Calculated properties

a second structure type run on ZrAuTl in F-43m, type: ZrBeSi finished: ΔV/V for the transformation to the ZrBeSi structure type = -7.9 %, E_g(ZrBeSi-type) − E_g(original phase) at the DFT level = -0.60 eV